First-principles data

Crystal  Space group  Functional  Result
Ca3SeF3  R-3  r²SCAN  unit-cell volume (hexagonal axes) 804.3 Å³; number of atoms in the cell 42
ScAuO2  R-3m  r²SCAN  unit cell volume (hexagonal axes, 12 atoms) 165.5 Å³
Bi2SnBa2  Cmc2_1  r²SCAN+rVV10  conventional cell volume 792.8 Å³; number of formula units Z 4
ordered Na0.5Li0.5O  P-6m2  optB88-vdW  cell volume 44.20 Å³; number of atoms in the cell 4
In3NP2  P3m1  optB88-vdW  unit-cell volume 139.3 Å³; number of formula units Z 1
PtV  Pm-3m  rSCAN  volume of the conventional unit cell (Z = 1) 30.20 Å³
LaSc3Al4O12  Im-3m  MACE-MPA-0 (machine-learned potential)  unit cell volume (40 atoms) 398.4 Å³
AcTlS2  P4/mmm  r²SCAN+rVV10  cell volume (4 atoms) 105.4 Å³
Sr2SnPbSi  Pm  optB88-vdW  unit cell volume 161.8 Å³; number of formula units Z 1; volume per atom 32.35 Å³
LaTe2  P21/c  GGA-PBEsol  volume of the unit cell 369.1 Å³; number of formula units Z 4
AlNiPdTi  F-43m  r²SCAN+rVV10  volume of the conventional unit cell (Z = 4) 219.2 Å³
Cs8I5Br3  R-3m  r²SCAN+rVV10  unit-cell volume (hexagonal axes) 2537 Å³; number of atoms in the cell 48
Sr2Na2TeS4  C2/m  r²SCAN  volume of the unit cell 479.7 Å³; number of formula units Z 2
ordered In0.5Ga0.5Sb  P3m1  PET-MAD-S 1.6 (machine-learned potential)  unit cell volume (4 atoms) 128.0 Å³
PtSc6I10  P-1  r²SCAN+rVV10  cell volume V (Z = 1) 553.7 Å³
RhPt3  Pm-3m  GGA-PBEsol  conventional cell volume 58.59 Å³; number of formula units Z 1
HgAg2SiSe3Te  Cm  r²SCAN  unit cell volume (16 atoms) 434.2 Å³
GaAl2N2As  P3m1  r²SCAN  volume of the unit cell (Z = 1) 83.05 Å³
ordered Ta0.5Nb0.5ZrSi2  Pmmm  GGA-PBE  cell volume 135.4 Å³; number of atoms in the cell 8
LaPtGe2Si  I4mm  HSE06  volume of the unit cell 194.2 Å³; number of formula units Z 2
AgCuK4P2  C2/m  SevenNet-l3i5 (machine-learned potential)  unit cell volume (16 atoms) 446.1 Å³; volume per atom 27.88 Å³
Zr2ZnGe  P4/mmm  GGA-PBEsol  conventional cell volume (Z = 1) 72.01 Å³
Ba3O2Se  I4/mmm  vdW-DF-cx  unit cell volume (12 atoms) 324.0 Å³; volume per atom 27.00 Å³
GeAs2S2Te2  Imm2  MACE-MPA-0 (machine-learned potential)  cell volume 356.1 Å³; number of atoms in the cell 14
W16O43Cl10  P2  r²SCAN  volume of the unit cell (69 atoms) 1484 Å³; volume per atom 21.51 Å³
KBa3Ir6O19  R3  r²SCAN  volume of the unit cell (hexagonal axes) 1258 Å³; number of formula units Z 3
Sn2Mn3Se2  R-3m  r²SCAN  unit cell volume (hexagonal axes) 432.2 Å³; number of atoms in the cell 21
Al3PtFe2  P4/mmm  r²SCAN  cell volume V (6 atoms) 77.52 Å³
V4NiZn  P4/mmm  SevenNet-l3i5 (machine-learned potential)  cell volume (6 atoms) 79.61 Å³
CaB2C2  I4/mcm  r²SCAN  unit cell volume 211.2 Å³; number of formula units Z 4
InZnRbCl6  P312  SevenNet-0 (machine-learned potential)  cell volume 277.1 Å³; number of atoms in the cell 9
orthorhombic Cu2GeSe3  -  GGA-PBE  unit cell volume 268.3 Å³; number of formula units Z 2